[DFT-HSE06] Ni5Al3 (space group P3m1), spin polarization neglected: computed band gap = 0.0 eV
[r2SCAN+rVV10] PbVO3Cl (space group Pnma), (001) surface plane, top layer O, then PbO2: γ_surf = 0.4 J m⁻²